First-principles data

Compound  Symmetry  Case  Functional  Result
CuAl0.5Sc0.5O2  P6_3/mmc  random alloy  r²SCAN  E_mix 44.6 meV/atom; ΔH_mix/[x(1 − x)] 0.714 eV per shared site; density ρ 4.84 g cm⁻³; excess volume relative to Vegard's law 0.1 %
Zr5Si1.5Ir1.5  P6_3/mcm  random alloy  r²SCAN  E_mix 60.7 meV/atom; ΔH_mix/[x(1 − x)] 0.647 eV per shared site; net spin magnetic moment per atom 0.00 Bohr magnetons per atom; density ρ 8.39 g cm⁻³; excess volume relative to Vegard's law 0.8 %
SrZr0.875Sn0.125O3  Pnma  random alloy  r²SCAN  E_mix -3.4 meV/atom; ΔH_mix/[x(1 − x)] -0.153 eV per shared site; density ρ 5.54 g cm⁻³; excess volume relative to Vegard's law 0.0 %
(Zr0.75Ta0.25)2Si  I4/mcm  random alloy  r²SCAN  E_mix 16.8 meV/atom; ΔH_mix/[x(1 − x)] 0.134 eV per shared site; density ρ 7.69 g cm⁻³; excess volume relative to Vegard's law -0.6 %
Ge0.75Sn0.25S  Pnma  random alloy  r2SCAN+rVV10  E_mix 5.0 meV/atom; ΔH_mix/[x(1 − x)] 0.053 eV per shared site; density ρ 4.38 g cm⁻³; excess volume relative to Vegard's law 0.5 %
Ni0.25Ca0.75Nb2O6  Pbcn  random alloy  r2SCAN+U  E_mix 13.2 meV/atom; ΔH_mix/[x(1 − x)] 0.634 eV per shared site; net spin magnetic moment per atom 0.06 Bohr magnetons per atom; density ρ 4.89 g cm⁻³; excess volume relative to Vegard's law 0.7 %
Mg0.875Cu0.125O  Fm-3m  random alloy  r²SCAN  E_mix 10.0 meV/atom; ΔH_mix/[x(1 − x)] 0.183 eV per shared site; net spin magnetic moment per atom 0.00 Bohr magnetons per atom; density ρ 4.03 g cm⁻³; excess volume relative to Vegard's law 0.3 %
Ga0.35Sc0.65TaO4  P2/c  random alloy  r²SCAN  E_mix 7.9 meV/atom; ΔH_mix/[x(1 − x)] 0.209 eV per shared site; density ρ 7.33 g cm⁻³; excess volume relative to Vegard's law 0.0 %